Computed values

formula  method  remark  result  lab value
film of hexagonal Hf2S(10-12) on monoclinic ZrO2(11-1)  r2SCAN+rVV10 with HSE06 band edges  this method failed a lab check: a barrier's change between two metals on one substrate  electron injection barrier 1.12 eV; hole injection barrier 4.08 eV  -
HfIr3 on InAs(001)  r2SCAN with HSE06 band edges  this method failed its lab check  electron injection barrier -0.22 eV; hole injection barrier 0.47 eV  -
film of C15 ZrW2(111) on monoclinic MnPS3(001)  r2SCAN+rVV10 with HSE06 band edges  this method failed a lab check: a barrier's change between two metals on one substrate  electron injection barrier 1.35 eV; hole injection barrier 1.63 eV  -
Y3Si5–4H-SiC(0001) interface  r2SCAN with HSE06 band edges  this method failed its lab check  electron injection barrier 0.94 eV; hole injection barrier 2.19 eV  -
film of rock-salt InTe(100) on cubic ZnSe(110)  r2SCAN+rVV10 with HSE06 band edges  this method failed a lab check: a barrier's change between two metals on one substrate  electron injection barrier 1.08 eV; hole injection barrier 1.26 eV  -
Pnma Ru2Si(100) on R3m BaTiO3(11-20)  r2SCAN+rVV10 with HSE06 band edges  this method failed a lab check: a barrier's change between two metals on one substrate  electron injection barrier 0.30 eV; hole injection barrier 3.37 eV  -
TaSe2/PtTe2 monolayer junction  r2SCAN+rVV10 with HSE06 band edges  this method failed a lab check: a barrier's change between two contacts, against spectra  electron injection barrier 1.009 eV; hole injection barrier -0.358 eV  -
4H-SiC–a-Hf0.9Al0.1O1.19N0.51 interface  r2SCAN with hybrid band edges  a learned potential made the glass; this method failed a lab check: barrier for electrons  conduction-band offset ΔE_c (insulator minus the semiconductor) 0.251 eV  -
Be–Si(100) interface  r2SCAN with HSE06 band edges  -  electron injection barrier 0.563 eV; hole injection barrier 0.556 eV  Be on Si: Schottky barrier for electrons 0.75 eV (lightly doped n-type, diode saturation current), Schottky barrier for holes 0.56 eV (p-type)
film of cubic TiIr3(100) on monoclinic BiO2(100)  r2SCAN+rVV10 with HSE06 band edges  this method failed a lab check: a barrier's change between two metals on one substrate  electron injection barrier -0.418 eV; hole injection barrier 2.73 eV  -
PtSb–GaN(0001) interface  r2SCAN with HSE06 band edges  this method failed its lab check  electron injection barrier 1.00 eV; hole injection barrier 2.16 eV  -
TiN(110)/ZrS3 monolayer junction  r2SCAN+rVV10 with HSE06 band edges  the sheet didn't stay whole; this method failed a lab check: a barrier's change between two contacts, against spectra  electron injection barrier 0.332 eV; hole injection barrier 1.691 eV  -